Computed values

Within r²SCAN+rVV10, AcH2(110) [Fm-3m] on a ZnCl2(010) [Pna2_1] substrate is found to have a smallest cross-interface atomic separation of 2.16 Å and an interfacial dipole energy of -2.88 eV.
C16H30Cl4N4O2U in P-1 was studied in r²SCAN+rVV10, where its convex hull distance ΔE_hull equals 153 meV atom⁻¹, its cohesive energy per atom equals 4.45 eV per atom, its D_calc equals 1.99 g/cm3 and its ΔH_f (incl. SOC) equals -0.420 eV per atom.
Within r2SCAN, Ge5SSeTe3 in R3m is found to have a calculated smallest direct gap of 0.882 eV.
CuZnAuSiTe4 in I-4 was studied in HSE06, where its calculated E_g^dir equals 0.76 eV and its calculated SOC-corrected band gap equals 0.53 eV.